Sn$_{4}$Si$_{4}$CGe$_{7}$ (No. 6), neutral germanium vacancy (site 2 of 7), 32-atom cell by DFT (PBEsol) → N(E) within ~0.4 eV of E$_{F}$ 0.258 states/eV per atom
CuAg$_{4}$ (No. 87) by hybrid DFT (HSE06) (remark: doubtful: it includes the strain energy of another functional's geometry) → formation energy per atom 0.05 eV per atom